Computed values

When the Hᵢ defect in CdBeTe₂ (space group I4̄2d) is calculated with the study of a defect in HSE06 (with r2SCAN+rVV10's lattice and size correction), the defect's donor level by HSE06, below the conduction-band bottom is 1.67 eV, the defect's acceptor level by HSE06, above the valence-band top is 1.04 eV, the defect's deepest level by HSE06, from the nearer band edge is 1.04 eV and the formation energy of interstitial H⁺ at the valence-band top, from H2 gas, by HSE06 is 1.14 eV.
We ran the study of a defect in HSE06 (in r2SCAN's lattice) on Nb on Te's site in Bi2W3O10(TeO3)2 (space group C2/c) and found that its defect's donor level by HSE06, below the conduction-band bottom is 1.04 eV, its defect's acceptor level by HSE06, above the valence-band top is 3.43 eV and its defect's deepest level by HSE06, from the nearer band edge is 1.04 eV.